Simulation summary

At the r2SCAN meta-GGA level, tetragonal manganese hafnium titanium nitride MnHfTi₄N₅ (No. 129) shows a cell volume of 226.8 Å³ and a number of formula units Z of 2.
According to MS2, corundum-type Mg₄O₉Ta₂ (No. 165) has a cell volume (Z = 2) of 321.0 Å³.
According to optB88-vdW, rhombohedral cobalt nickel oxide CoNiO₃ (No. 148) has a cell volume (hexagonal axes) of 266.5 Å³, a number of formula units Z of 6 and a volume per atom of 8.883 Å³.
According to MS-B86bl, Li2NbF6 (P312) has a cell volume of 109.8 Å³ and a number of atoms in the cell of 9.